Compound & Space group & Theory & Shear modulus × atomic spacing / surface energy (RPA) \\
\hline
MgRu₂Sb & Fm3̄m & derived from r²SCAN+rVV10, and from the RPA on the lowest face (on RPBE's orbitals, with r²SCAN+rVV10's relaxation) & 14.6 \\